Calculated properties

| Formula | Symmetry | Theory | Birefringence at 193 nm from the HSE06 band structure | Real part of the complex refractive index at 193 nm from HSE06 bands |
|---|---|---|---|---|
| K2CrO4 | Pnma | hybrid DFT (HSE06) | 0.081 | 2.16 |
| double perovskite Cs2F6NaSc | - | hybrid DFT (HSE06) | 0.000 | 1.61 |